Simulation summary

| Formula | Symmetry | System | Method | Spectral reflectance at 589 nm [%] | Index of refraction n for 589 nm light | Index of refraction n for 193 nm light | Extinction coefficient at 193 nm |
|---|---|---|---|---|---|---|---|
| ordered Sn<sub>0.5</sub>Si<sub>2.5</sub>C | Pmm2 | +5.4% shear strain between [010] and [100] | SCAN+rVV10 | 59.63 | 3.503 | 1.035 | 2.641 |